First-principles data

Q: What does r²SCAN+U give for orthorhombic LiCuPu<sub>2</sub>O<sub>8</sub> (Cmmm)?
A: The mean Bader basin volume (Li) is 3.1 Å³, the mean Bader basin volume (Cu) is 9.2 Å³, the mean Bader basin volume (Pu) is 13.7 Å³ and the mean Bader basin volume (O) is 12.9 Å³.

Q: What does r²SCAN give for tetragonal PdPb<sub>2</sub> (I4/mcm)?
A: The mean Bader basin volume (Pd) is 19.5 Å³ and the mean Bader basin volume (Pb) is 25.7 Å³.